Computed values

spinel magnesium ferrite
functional: CHGNet 0.3.0 (machine-learned potential)
remark: not the ground state
unit cell volume (56 atoms): 624.4 Å³

Pb4SnSeTe4 [#160]
functional: rev-vdW-DF2
unit cell volume (hexagonal axes, Z = 3): 1031 Å³

FeRu5Al4 [P4/mmm]
functional: r2SCAN meta-GGA
unit cell volume (10 atoms): 131.9 Å³

intermetallic NbV7Pd [#44]
functional: BEEF-vdW
unit cell volume: 255.6 Å³
number of atoms in the cell: 18
volume per atom: 14.20 Å³

AcAlN2 [Cmce]
functional: r²SCAN+rVV10
unit cell volume (Z = 8): 482.2 Å³
volume per atom: 15.07 Å³

lithium zinc phosphide [#216]
functional: DFT-LDA
unit cell volume (12 atoms): 176.5 Å³

Ga3As2Sb [#156]
functional: SCAN+rVV10
unit cell volume: 147.3 Å³
number of formula units Z: 1

intermetallic MgAl [#166]
functional: DFT (PBE)
unit cell volume (hexagonal axes): 119.5 Å³
number of formula units Z: 3
volume per atom: 19.91 Å³

La2CrVS6 (lanthanum chromium vanadium sulfide) [#14]
functional: r2SCAN meta-GGA
unit cell volume: 414.0 Å³
number of formula units Z: 2

B5N4P [#119]
functional: PET-OMat-S (machine-learned potential)
unit cell volume: 137.9 Å³
number of formula units Z: 2

Mn3OF5 [#1]
functional: r²SCAN+U
unit cell volume (Z = 2): 222.1 Å³

orthorhombic-I HfO2 [Pbca]
functional: PET-OMAD-S (machine-learned potential)
unit cell volume: 260.3 Å³
number of atoms in the cell: 24